Computed values

With r²SCAN+rVV10, we obtain for the (0001) Bi2 Sn3 Te6 surface [R3̄m] (outermost layer Te, subsurface Bi, from the bulk band edges) a surface ionization energy of 4.67 eV.
With r²SCAN+U, we obtain for Ca1 Co1 F4 [Cmmm] an energy of formation of -3.25 eV/atom.
With PET-OMat-S (machine-learned potential), we obtain for Cu2 In1 Rh1 Sc4 [R3̄m] (sheared by +3% between the [0001] and [11̄00] axes) an energy relative to the unstrained cell of 1.827 meV/atom and a shear stress of 1.041 GPa.
With DFT (r2SCAN), we obtain for Cl2 Gd2 O7 Ta2 [C2/m] an energy above hull of 0.0 meV/atom, a cohesive energy of 6.84 eV/atom, a density of 7.67 g/cm³ and a formation energy with spin-orbit coupling of -3.260 eV/atom.